Formula	Space group	Case	Theory	Remark	Surface ionization potential [eV]
C1 Dy2 N2 O2(101̄0)	P3̄m1, No. 164	terminated by half a layer of CN₂, with DyO beneath, from the bulk band edges	HSE06 hybrid DFT	4f levels left out	6.55